Calculated properties

Q: What does r²SCAN+U give for CuPd2F6 [P42/mnm]?
A: The magnetic moment is 0.00 μ_B/atom.

Task: estimate the r2SCAN result for Ti3Ga2Sn [Cmmm].
Answer: density of states at the Fermi level 0.50 per eV per atom

Q: What does r2SCAN give for Sr2LaBiO6 [R-3]?
A: The per-axis rms displacement of Sr atoms from equilibrium at 298 K is 0.105 Å, the per-axis rms displacement of La atoms from equilibrium at 298 K is 0.076 Å, the per-axis rms displacement of Bi atoms from equilibrium at 298 K is 0.063 Å and the per-axis rms displacement of O atoms from equilibrium at 298 K is 0.115 Å.

Task: estimate the r²SCAN with HSE06 band edges result for N_S in GeSiS4 [I-4].
Answer: (0/1+) donor level above the valence band 0.31 eV, (0/1+) donor level below the conduction band 3.27 eV, (1−/0) acceptor level above the valence band 1.19 eV and (1−/0) acceptor level below the conduction band 2.39 eV

Q: What does r²SCAN with independent particles and HSEsol's gap give for chalcopyrite CdGeP2 [I-42d] (gap: own, wavelength: 589, thickness: 500)?
A: The spread in the absorption edge across light polarizations is 0.21 eV, the optical absorption coefficient α at 589 nm is 2.23 per μm, the maximum theoretical power conversion efficiency (PCE) of a solar absorber layer 500 nm thick is 22.2 % and the IPA optical dielectric constant is 10.11.
When it is measured, the electronic permittivity is 9.85 (chalcopyrite).

Q: What does r2SCAN give for TiMnSi [P-62m]?
A: The density of states at the Fermi level is 0.44 per eV per atom.

Task: estimate the r2SCAN result for Y3O3S [R-3].
Answer: incompressibility 113 GPa

Task: estimate the r²SCAN+rVV10 result for the (103) surface of Ag2MgSnSe4 [I-42m] (ending in Se over Sn, from the bulk band edges).
Answer: surface electron affinity χ 5.16 eV

Task: estimate the r²SCAN+rVV10 result for the NiSi (111)/ZrH2 (101) interface.
Answer: work of interfacial separation 2.86 J m⁻², minimum distance across the interface d_min 1.63 Å and work function difference (NiSi minus ZrH2) 0.716 eV

Task: estimate the optB88-vdW result for D022-Mn3Ga [I4/mmm] (-2% uniaxial strain along [001]).
Answer: N(E) within ~0.2 eV of EF 0.830 states/eV per atom, mean magnitude of the group velocity on the Fermi surface 2.779 10⁵ m/s, spin polarization near the Fermi level -53.28 % and largest atomic spin magnetic moment 2.883 μB
Measurements on unstrained Mn3Ga (D0_22, I4/mmm) find an ordered moment of 3.29 μB (for Mn, 2b site, total magnitude, tilted 21 deg from c-axis, neutron diffraction).

Task: estimate the HSE03 result for Zr3W2 [I4/mmm] (+1.6% uniaxial strain along [001]).
Answer: N(E) within ~0.2 eV of EF 1.035 states/eV per atom, strain energy Es 1.187 meV/atom and uniaxial normal stress (compression negative) 1.351 GPa

Q: What does r2SCAN give for Y3Ru4Al12 [P63/mmc]?
A: The ΔHf is -0.72 eV atom⁻¹.